| Compound | Symmetry | Method | Result |
|---|---|---|---|
| trigonal InAlN$_{2}$ | P3m1, No. 156 | DFT-LDA | cell volume V 50.52 Å³; number of formula units Z 1 |
| hexagonal Ti$_{4}$GaC$_{2}$O | P$\bar{6}$m2, No. 187 | AM05 | cell volume V 92.17 Å³; number of atoms in the cell 8; volume per atom 11.52 Å³ |
| BaYAuTeSe2 | Cmcm | r2SCAN+rVV10 | cell volume V 692.2 Å³; number of formula units Z 4 |
| monoclinic Pb$_{4}$SnTe$_{2}$S$_{3}$ | C2/m, No. 12 | MACE-MPA-0 (machine-learned potential) | cell volume V (20 atoms) 599.5 Å³ |
| orthorhombic ordered In$_{0.25}$Ga$_{0.75}$P$_{0.75}$As$_{0.25}$ | Amm2, No. 38 | AM05 | cell volume V 360.0 Å³; number of atoms in the cell 16 |
| cubic Li$_{2}$AuBi | F$\bar{4}$3m, No. 216 | r2SCAN+rVV10 | cell volume V 301.6 Å³; number of atoms in the cell 16 |
| TbNi4As12 | Im-3 | GGA-PBE | cell volume V 612.3 Å³; number of atoms in the cell 34 |
| rhombohedral YScAs$_{2}$ | R$\bar{3}$m, No. 166 | r²SCAN | cell volume V (hexagonal axes, Z = 3) 270.8 Å³; volume per atom 22.57 Å³ |
| Ti3S4Se2 | P3m1 | r2SCAN+D3(BJ) | cell volume V (9 atoms) 179.7 Å³ |
| orthorhombic Ta$_{14}$SiGe | Cmmm, No. 65 | PET-OMat-S (machine-learned potential) | cell volume V 570.9 Å³; number of formula units Z 2; volume per atom 17.84 Å³ |
| B1 lithium chloride | - | HSEsol | cell volume V 129.0 Å³; number of formula units Z 4 |
| monoclinic AuBi$_{3}$O$_{6}$ | P2/m, No. 10 | GGA-PBEsol | cell volume V 153.4 Å³; number of atoms in the cell 10 |
| rhombohedral In$_{2}$Al$_{2}$As$_{3}$Bi | R3m, No. 160 | SevenNet-0 (machine-learned potential) | cell volume V (hexagonal axes, 24 atoms) 680.5 Å³ |
| monoclinic C$_{2}$H$_{5}$N$_{7}$O$_{4}$ | P2$_{1}$/c, No. 14 | r2SCAN+rVV10 | cell volume V (Z = 4) 647.2 Å³; volume per atom 8.988 Å³ |
| trigonal Hf$_{3}$C$_{2}$N | P$\bar{3}$m1, No. 164 | r²SCAN | cell volume V (Z = 1) 73.26 Å³ |
| monoclinic As$_{3}$SbSeTe$_{5}$ | Cm, No. 8 | GGA-PBE | cell volume V (20 atoms) 600.9 Å³ |
| monoclinic InBr$_{3}$ (indium(III) bromide) | C2/m, No. 12 | r2SCAN+rVV10 | cell volume V (Z = 4) 494.9 Å³; volume per atom 30.93 Å³ |
| tetragonal TaVPd$_{2}$Al$_{2}$ | P$\bar{4}$m2, No. 115 | vdW-DF3-opt2 | cell volume V (6 atoms) 104.2 Å³; volume per atom 17.36 Å³ |
| monoclinic Y$_{3}$Zn$_{4}$Si$_{2}$ | C2/m, No. 12 | r²SCAN | cell volume V (18 atoms) 352.4 Å³ |
| cubic TiSiO$_{4}$ (titanium orthosilicate) | F$\bar{4}$3m, No. 216 | rigid-ion Morse (force field) | cell volume V 480.5 Å³; number of atoms in the cell 24 |
| B1 hafnium nitride | - | TPSS | cell volume V 92.73 Å³; number of atoms in the cell 8; volume per atom 11.59 Å³ |
| orthorhombic Mg$_{2}$Cd$_{5}$HgS$_{8}$ | Fmm2, No. 42 | GGA-PBEsol | cell volume V 1548 Å³; number of formula units Z 4; volume per atom 24.18 Å³ |
| rhombohedral AlB$_{3}$As$_{4}$ | R3m, No. 160 | r²SCAN | cell volume V (hexagonal axes) 380.1 Å³; number of atoms in the cell 24; volume per atom 15.84 Å³ |
| tetragonal YCd$_{4}$SbO$_{4}$ | P4/mmm, No. 123 | PET-OMAD-S (machine-learned potential) | cell volume V (10 atoms) 175.5 Å³ |